Computed values

Q: What does r²SCAN give for Mn2Pt3Cu3 [Pmmm] (remark: metallic, and in good metals electrons carry most of the heat)?
A: The bulk over shear modulus is 2.44, the longitudinal sound speed is 4.56 km/s, the transverse sound speed is 2.35 km/s, the mean sound speed is 2.63 km/s, the Debye temperature is 327 K and the minimum lattice thermal conductivity is 0.90 W/(m K).

Q: What does r²SCAN+rVV10 shifted to the HSE06 gap give for Rb2AuBi [No. 63]?
A: The refractive index at 589 nm (along a) is 3.48, the refractive index at 589 nm (along b) is 5.21 and the refractive index at 589 nm (along c) is 4.73.